Calculated properties

At the rVV10 level, ZrV4Se10 (space group No. 164) shows a unit cell volume of 328.4 Å³, a number of atoms in the cell of 15 and a volume per atom of 21.89 Å³.
At the GGA-PBEsol level, GePb2Te3 (space group No. 164) shows a unit cell volume of 184.3 Å³ and a number of formula units Z of 1.
According to PET-OMat-S+D3(BJ) (machine-learned potential), GaScCl6 (space group No. 146) has a unit cell volume (hexagonal axes, Z = 3) of 589.1 Å³ and a volume per atom of 24.55 Å³.
At the GGA-PBEsol level, Bi2PbSnO6 (space group No. 146) shows a unit cell volume (hexagonal axes) of 469.7 Å³, a number of atoms in the cell of 30 and a volume per atom of 15.66 Å³.
At the r²SCAN+rVV10 level, MnF3 (space group C2/c) shows a unit cell volume (Z = 4) of 193.6 Å³.
According to PET-MAD-S 1.6+D3(BJ) (machine-learned potential), MgZnSi2Sb3P (space group No. 1) has a unit cell volume of 206.8 Å³, a number of formula units Z of 1 and a volume per atom of 25.85 Å³.
According to PET-MAD-S 1.6+D3(BJ) (machine-learned potential), chalcopyrite CdGeP2 has a unit cell volume (Z = 4) of 354.3 Å³ and a volume per atom of 22.14 Å³.
According to r²SCAN, Co2Ni3Si10 (space group I4/mmm) has a unit cell volume of 381.1 Å³ and a number of formula units Z of 2.
At the LDA level, TiSi3O8 (space group No. 47) shows a unit cell volume of 100.8 Å³ and a number of formula units Z of 1.
According to r²SCAN, ScHfFeCo (space group No. 99) has a unit cell volume of 61.48 Å³ and a number of atoms in the cell of 4.
At the r²SCAN level, Ca3EuN2I2 (space group Pm) shows a unit cell volume (Z = 1) of 187.0 Å³.
At the MS0 level, BaPtAuAsSb (space group No. 129) shows a unit cell volume (Z = 2) of 230.7 Å³.
According to r²SCAN+U, CaTaWO6 (space group No. 102) has a unit cell volume (18 atoms) of 224.6 Å³.
According to GGA-PBEsol, CaSnSe2 (space group No. 166) has a unit cell volume (hexagonal axes, 12 atoms) of 315.2 Å³.
At the vdW-DF-cx level, MgZn4S4Se (space group No. 160) shows a unit cell volume (hexagonal axes, 30 atoms) of 638.1 Å³.
According to SevenNet-0 (machine-learned potential), Cs3Au2I (space group No. 123) has a unit cell volume of 270.9 Å³, a number of formula units Z of 1 and a volume per atom of 45.15 Å³.
At the r²SCAN+rVV10 level, Zn2SnAs2Te (space group No. 156) shows a unit cell volume (Z = 1) of 156.1 Å³.
According to PET-OMat-S (machine-learned potential), NiFe (space group No. 166) has a unit cell volume (hexagonal axes, Z = 3) of 67.31 Å³ and a volume per atom of 11.22 Å³.
At the GGA-PBEsol level, MoWRu6Ge8 (space group No. 146) shows a unit cell volume (hexagonal axes, 48 atoms) of 689.1 Å³ and a volume per atom of 14.36 Å³.
According to Stillinger-Weber (force field), Cd2Hg4SeS5 (space group No. 8) has a unit cell volume of 611.8 Å³ and a number of atoms in the cell of 24.
At the r²SCAN+U+rVV10 level, Ra2CrWO6 (space group No. 139) shows a unit cell volume (20 atoms) of 267.4 Å³.
At the HSEsol level, CaHg7Zn24Se32 (space group No. 8) shows a unit cell volume of 3053 Å³ and a number of formula units Z of 2.
At the HSE06 level, Ca2SnO4 (space group No. 64) shows a unit cell volume (Z = 4) of 379.1 Å³ and a volume per atom of 13.54 Å³.
At the GGA-PBEsol level, TiVAl (space group I4mm) shows a unit cell volume of 90.25 Å³, a number of atoms in the cell of 6 and a volume per atom of 15.04 Å³.